First-principles data

## Li$_{3}$LuBr$_{6}$ (R3)
SevenNet-l3i5 (machine-learned potential) results
bulk modulus B$_{0}$: 19 GPa

## CuAu8Sn2 (Immm)
r²SCAN results
imaginary part of the interband dielectric function at 3 eV: 8.0
imaginary part of the interband dielectric function at 5 eV: 5.1

## Ba$_{2}$IrO$_{4}$ (I4/mmm), point defect $\mathrm{F_{O}}$ (next to 1 Ir), 1/20 substitution
TM results
remark: doubtful: it includes the strain energy of another functional's geometry
energy of substitution: -1.51 eV

## ordered HgGe$_{0.5}$Si$_{0.5}$P$_{2}$ (I-4)
PBEsol results
electron effective mass: 0.06 m0

## CuNi3Pd2Te8 (R3m)
r²SCAN results
plasma energy: 3.26 eV
RMS Fermi velocity: 4.12 ×10⁵ m/s
product of resistivity and mean free path: 21.2 ×10⁻¹⁶ Ω m²
minimum unscreened plasma frequency: 3.24 eV
Drude plasma energy (maximum over directions): 3.28 eV
resistivity scaling figure of merit ρλ for the best axis: 21.1 ×10⁻¹⁶ Ω m²

## Fm-3m TiC (100) covered by Pm-3m HoHg (100), fit 2
r2SCAN+rVV10 results
work per unit area to separate the interface into two free surfaces: 2.56 J/m2
minimum distance across the interface d$_{min}$: 2.37 angstrom
ΔΦ (film relative to the substrate): -1.30 eV

## NbMo$_{2}$Al (Ama2), keeping the WMo$_{2}$Al lattice
HSE06 results
calculated band-gap energy: 0.00 eV

## GaAl2P2As (P3m1), -1% uniaxial strain along [11-20]
ωB97X results
calculated E$_{g}$ (direct): 7.130 eV

## PbMnNpO5 (P-1)
HSE06 results
calculated band-gap energy: 2.51 eV

## C$_{11}$H$_{13}$NO (P2$_{1}$)
r2SCAN+rVV10 results
electron occupation of the 2p subshell per carbon atom: 2.8
carbon 2p band centre (filled states only, valence band top at zero): -5.26 eV
electron occupation of the 1s subshell per hydrogen atom: 0.6
hydrogen 1s band centre (filled states only, valence band top at zero): -5.78 eV
electron occupation of the 2p subshell per oxygen atom: 4.2
oxygen 2p band centre (filled states only, valence band top at zero): -4.98 eV

## La$_{2}$GeTaN$_{5}$ (Cmc2$_{1}$)
r²SCAN results
EFG V$_{zz}$ (Ge): 9.64 ×10²¹ V/m²
(V$_{xx}$ − V$_{yy}$)/V$_{zz}$ at the Ge site: 0.17
magnitude of e²qQ/h at the Ge site: 45.7 MHz
highest Ge NQR frequency: 7.60 MHz
EFG V$_{zz}$ (Ta): 11.7 ×10²¹ V/m²
(V$_{xx}$ − V$_{yy}$)/V$_{zz}$ at the Ta site: 0.75

## orthorhombic ErCo3P2 (Pmmn)
r²SCAN results
average volume per atom: 12.7 A^3/atom